With r²SCAN, we obtain for TaW2 in Fd-3m a cell volume (24 atoms) of 414.4 Å³. With r²SCAN+rVV10, we obtain for LuSBr in Pmmn a unit-cell volume (6 atoms) of 165.4 Å³. Calculations on V6RuGe in Pm-3 with GGA-PBE yield a unit cell volume of 108.8 Å³ and a number of formula units Z of 1. Calculations on rock-salt NaF with GGA-PBE yield a unit cell volume of 103.3 Å³ and a number of atoms in the cell of 8. With BEEF-vdW, we obtain for Ti3SnH in Pm-3m a cell volume V of 72.94 Å³ and a number of formula units Z of 1. With r²SCAN, we obtain for Mo23Rh4Al3 in P4/mmm a cell volume V (Z = 2) of 910.8 Å³. With TM, we obtain for ScNbP2 in R-3m a unit cell volume (hexagonal axes, Z = 3) of 202.9 Å³. Calculations on GeSb2Te4 in I-4m2 with DFT-LDA yield a cell volume of 427.8 Å³ and a number of formula units Z of 2. With r²SCAN, we obtain for Hg4S3Te in P3m1 a volume of the unit cell (8 atoms) of 226.1 Å³. Calculations on MnTiF6 in R-3 with r²SCAN yield a unit cell volume (hexagonal axes, Z = 3) of 331.1 Å³. Calculations on Ba2InSbO6 in P4/mmm with SevenNet-l3i5 (machine-learned potential) yield a conventional cell volume of 150.3 Å³ and a number of atoms in the cell of 10. With HSE, we obtain for BaZn2GaSi in I4mm a unit cell volume (10 atoms) of 214.2 Å³ and a volume per atom of 21.42 Å³. Calculations on Sr8InSn7O24 in P-1 with r²SCANh yield a volume of the conventional unit cell (Z = 1) of 530.8 Å³ and a volume per atom of 13.27 Å³. With r²SCAN, we obtain for Zr3C2Te in P-3m1 a unit cell volume of 99.48 Å³ and a number of atoms in the cell of 6. Calculations on K2ClBr in P4/mmm with GGA-PBEsol yield a unit-cell volume of 131.9 Å³ and a number of formula units Z of 1. Calculations on SnSiC4As8 in P-43m with PET-OMat-S (machine-learned potential) yield a volume of the conventional unit cell of 1106 Å³, a number of formula units Z of 1 and a volume per atom of 78.97 Å³.